Computed values

Formula & Symmetry & Case & Functional & Remark & Result \\
\hline
Pb2Si2CGe3 & Pmm2 & - & DFT (PBE) & - & density of states within about 0.4 eV of the Fermi energy 0.316 states/eV per atom \\
Pt & Fm-3m & - & DFT (PBEsol) & doubtful & density of states within about 0.4 eV of the Fermi energy 1.544 states/eV per atom \\
TiSiRu2 & P4/mmm & - & DFT (PBEsol) & - & density of states within about 0.4 eV of the Fermi energy 0.106 states/eV per atom; modulus of rigidity (Hill average) 138.2 GPa; Young's modulus E in the Hill approximation 352.9 GPa; highest Γ-point phonon frequency of the simulation cell 342.3 cm⁻¹; ΔH_mix relative to TiRu (Pm-3m) and SiRu (Pm-3m) -121.6 meV atom⁻¹; Poisson's ratio (Voigt–Reuss–Hill average) 0.277 \\
HfTiCN & P4mm & Zr dopant on a Hf site (Zr_Hf) (next to 4 C and 2 N), 12.5% Zr & r2SCAN meta-GGA & - & density of states within about 0.4 eV of the Fermi energy 0.245 states/eV per atom \\
Ni3CuSr2As4 & C222 & - & DFT (PBE) & - & density of states within about 0.4 eV of the Fermi energy 0.564 states/eV per atom; ΔH_mix relative to SrNi2As2 (I4/mmm) and SrCu2As2 (I4/mmm) 5.178 meV atom⁻¹ \\
LiCu3 & Pm-3m & - & AM05 & - & density of states within about 0.4 eV of the Fermi energy 0.286 states/eV per atom \\
Al3Ru4Si & Im-3m & - & optB88-vdW & - & density of states within about 0.4 eV of the Fermi energy 0.566 states/eV per atom \\
Rh & Fm-3m & - & r2SCAN meta-GGA & - & density of states within about 0.4 eV of the Fermi energy 1.291 states/eV per atom \\